Simulation summary

DFT-r2SCAN run on V4W4Mo3 (space group C2/m, no. 12), (80-1) surface plane, outermost layer V4W4Mo3, subsurface V4W4Mo3 finished: tensile surface stress τ averaged over in-plane directions = 3.9 N/m